Calculated properties

With r²SCAN, we obtain for Rh3Sn (P63/mmc) a conventional cell volume of 120.9 Å³ and a number of formula units Z of 2.
With SevenNet-l3i5 (machine-learned potential), we obtain for SnGeSi6O16 (C2/m) a conventional cell volume of 418.8 Å³ and a number of formula units Z of 2.
Calculations on BaLa2PtO5 (P4/mbm) with r²SCAN yield a conventional cell volume (Z = 2) of 283.7 Å³.
With r2SCAN-L, we obtain for K2SCl4Br2 (I4/m) a conventional cell volume of 484.1 Å³ and a number of formula units Z of 2.
With HSE, we obtain for Ca2TiO4 (Fd-3m) a conventional cell volume (Z = 8) of 750.4 Å³.
Calculations on Hg2Ge2Sb3P (C2) with r²SCAN yield a conventional cell volume (16 atoms) of 463.7 Å³.
With GGA-PBE, we obtain for TaHfCo3Ga (P-6m2) a conventional cell volume (12 atoms) of 165.4 Å³.
With GGA-PBEsol, we obtain for CsRbH2Cl4 (I422) a conventional cell volume (16 atoms) of 441.6 Å³ and a volume per atom of 27.60 Å³.
Calculations on IrCoAl2 (P4/mmm) with SevenNet-l3i5 (machine-learned potential) yield a conventional cell volume of 50.10 Å³ and a number of formula units Z of 1.
Calculations on In2SeS (R3m) with PET-OMat-S+D3(BJ) (machine-learned potential) yield a conventional cell volume (hexagonal axes, 12 atoms) of 333.2 Å³.
Calculations on double perovskite K2LiAlH6 with r²SCAN yield a conventional cell volume (Z = 4) of 470.1 Å³.
With HSE, we obtain for MgTlCl3 (Pm-3m) a conventional cell volume (Z = 1) of 124.7 Å³.
With r²SCAN, we obtain for NaAgBi (P63/mmc) a conventional cell volume (Z = 2) of 145.6 Å³.
With DFT-LDA, we obtain for Y2Pt3CuAl2 (P3m1) a conventional cell volume (Z = 1) of 141.0 Å³.
With MACE-MPA-0 (machine-learned potential), we obtain for BaSrVSnO6 (P3m1) a conventional cell volume (10 atoms) of 156.2 Å³.
With MACE-MPA-0 (machine-learned potential), we obtain for AlSb (F-43m) a conventional cell volume (8 atoms) of 239.3 Å³.
Calculations on Ba4Cu (Cmce) with optB86b-vdW yield a conventional cell volume (20 atoms) of 1008 Å³.
With HSE, we obtain for Ge7C (Pmm2) a conventional cell volume (8 atoms) of 158.0 Å³ and a volume per atom of 19.75 Å³.
Calculations on Na6NAs (P-6m2) with GGA-PBEsol yield a conventional cell volume of 166.7 Å³ and a number of formula units Z of 1.
Calculations on EuAu (Pnma) with r²SCAN yield a conventional cell volume (Z = 4) of 216.9 Å³ and a volume per atom of 27.11 Å³.
With MACE-MPA-0 (machine-learned potential), we obtain for CdZr3N (Pmmm) a conventional cell volume (Z = 1) of 93.82 Å³ and a volume per atom of 18.76 Å³.
With PET-OMAD-S+D3(BJ) (machine-learned potential), we obtain for Au2HgCl2Br2 (C2) a conventional cell volume of 347.6 Å³ and a number of atoms in the cell of 14.
Calculations on LiAlAs2 (Pca21) with r2SCANh yield a conventional cell volume (16 atoms) of 326.6 Å³ and a volume per atom of 20.41 Å³.
With HSEsol, we obtain for GeSbTe (P3m1) a conventional cell volume of 166.1 Å³ and a number of formula units Z of 2.
Calculations on Ag3In (P63/mmc) with PET-OMat-S (machine-learned potential) yield a conventional cell volume of 152.0 Å³ and a number of formula units Z of 2.
With GGA-PBEsol, we obtain for ScAgGa (P-6m2) a conventional cell volume of 53.66 Å³ and a number of atoms in the cell of 3.
Calculations on BaAg2RuF8 (P2/m) with r²SCAN yield a conventional cell volume of 188.6 Å³, a number of formula units Z of 1 and a volume per atom of 15.72 Å³.
Calculations on Ti4Hf2Ir4Co2Al3Ga (Fmm2) with GGA-PBEsol yield a conventional cell volume of 935.9 Å³ and a number of formula units Z of 4.
Calculations on MgIr2Zn6 (R-3m) with GGA-PBEsol yield a conventional cell volume (hexagonal axes) of 371.9 Å³ and a number of formula units Z of 3.
Calculations on Pt2RhAl3 (P4/mmm) with GGA-PBEsol yield a conventional cell volume of 83.62 Å³ and a number of atoms in the cell of 6.
With GGA-PBEsol, we obtain for TlAlMo2O8 (P-3m1) a conventional cell volume (Z = 1) of 196.5 Å³ and a volume per atom of 16.37 Å³.
With GGA-PBE, we obtain for KNa5O3 (C2/m) a conventional cell volume of 593.6 Å³ and a number of atoms in the cell of 36.